HSEsol predicts that vacancy-ordered double perovskite cesium titanium(IV) iodide has a unit cell volume of 1482 Å³ and a number of formula units Z of 4.
rVV10 gives tantalum(IV) sulfide (R-3m) a unit-cell volume (hexagonal axes) of 183.5 Å³ and a number of atoms in the cell of 9.
PET-OMat-S (machine-learned potential) predicts that Hg3CdAs8 (C222) has a conventional cell volume of 658.0 Å³ and a number of formula units Z of 2.
r2SCAN gives NaSbTe2 (R-3m) a volume of the unit cell (hexagonal axes, 12 atoms) of 380.6 Å³.